Simulation summary

Compound	Space group	System	Functional	Result
monoclinic GaCa<sub>2</sub>Si<sub>2</sub>	C2/m	-	DFT (r2SCAN)	field gradient Vzz (Ga) 1.76 ×10²¹ V/m²; field gradient's asymmetry (Ga) 0.33; quadrupole coupling size (Ga) 7.29 MHz; highest NQR line (Ga) 3.71 MHz
RaSr3Pb2	Pmc21	-	DFT (r2SCAN)	electrons per atom (filled shells, Pb 6s) 1.8; band centre from the valence band top (filled shells, Pb 6s) -7.79 eV; electrons per atom (filled shells, Pb 6p) 4.4; band centre from the valence band top (filled shells, Pb 6p) -0.91 eV
Tm2Si2O7	C2/m	-	DFT (r2SCAN)	mean Bader basin volume (Tm) 12.8 Å³; mean Bader basin volume (Si) 2.7 Å³; mean Bader basin volume (O) 15.3 Å³
monoclinic chromium(II) sulfide	-	double counting: following, kelvin: 600	PBEsol+DMFT at 600 K, paramagnetic	paramagnet's gap by DMFT 0.0 eV; paramagnet's largest lasting local moment along one axis by DMFT 3.90 μB; largest instantaneous local moment along one axis by DMFT 3.99 μB
orthorhombic PbIn<sub>3</sub>Ru<sub>2</sub>	Fmmm	-	DFT (r2SCAN)	mean distance from Pb to its 10 nearest neighbours 3.018 Å
tetragonal ZnLa<sub>4</sub>	I4/mmm	-	DFT (r2SCAN)	shear modulus 21.7 GPa; Young's modulus 52.9 GPa; Poisson ratio 0.22; density 6.12 g/cm³; hydrostatic bulk modulus 31.7 GPa; universal anisotropy index 0.58
triclinic Sc(OH)I<sub>2</sub>·5H<sub>2</sub>O	P-1	-	r²SCAN+rVV10	elastic constant (C11) 21.1 GPa; elastic constant (C12) 11.9 GPa; elastic constant (C13) 18.5 GPa; elastic constant (C22) 33.4 GPa; elastic constant (C23) 16.8 GPa; elastic constant (C33) 34.3 GPa
Fm-3m Rb2O(111) on R-3m KLaS2(0001)	-	-	r²SCAN+rVV10	work of separation 0.708 J/m²; shortest distance across 2.53 Å; interface dipole 0.744 eV
hexagonal SnAu<sub>6</sub>Ag	P-6m2	-	DFT (r2SCAN)	nearest neighbours (Au–Au) 2.89 Å; nearest neighbours (Ag–Au) 2.92 Å; nearest neighbours (Au–Sn) 2.92 Å
orthorhombic Al<sub>8</sub>Rh<sub>2</sub>Co	Immm	-	DFT (r2SCAN)	mean Bader basin volume (Co) 21.0 Å³; mean Bader basin volume (Rh) 33.0 Å³; mean Bader basin volume (Al) 9.0 Å³
triclinic C<sub>8</sub>H<sub>26</sub>Al<sub>2</sub>N<sub>4</sub>	P-1	external pressure of 3 GPa	G0W0+BSE	binding energy of the lowest direct exciton 0.923 eV; energy of the lowest bright exciton 5.178 eV; refractive index at 589 nm with excitons 1.765
monoclinic SnHgAg<sub>2</sub>Te<sub>3</sub>S	Cm	hole-type charge carriers	HSE06+SOC	Seebeck coefficient at 900 K (doping 1e+18 per cm³) -80 μV/K; Seebeck coefficient at 900 K (doping 1e+19 per cm³) 366 μV/K; Seebeck coefficient at 900 K (doping 1e+20 per cm³) 262 μV/K; Seebeck coefficient at 900 K (doping 1e+21 per cm³) 126 μV/K